{"compound": "intermetallic SrZnBi₂", "space_group": "#139", "system": "conduction electrons", "method": "HSE06 with spin–orbit coupling", "S at carrier concentration 1e+18 cm⁻³ and T = 900 K [μV/K]": -43, "S at carrier concentration 1e+19 cm⁻³ and T = 900 K [μV/K]": -44, "S at carrier concentration 1e+20 cm⁻³ and T = 900 K [μV/K]": -54, "S at carrier concentration 1e+21 cm⁻³ and T = 900 K [μV/K]": -78}
{"compound": "lithium thallium uranium sulfide LiTl₂US₄", "space_group": "#10", "method": "DFT-r2SCAN", "nearest-neighbour U–S distance [Å]": 2.52, "nearest-neighbour Li–S distance [Å]": 2.64, "nearest-neighbour Tl–S distance [Å]": 3.16}